According to PBE, cubic calcium titanate has a cell volume V of 58.31 Å³, a number of formula units Z of 1 and a volume per atom of 11.66 Å³.

According to r²SCAN, Mg2HfZn6 (space group P6/mmm) has a cell volume V of 147.7 Å³ and a number of formula units Z of 1.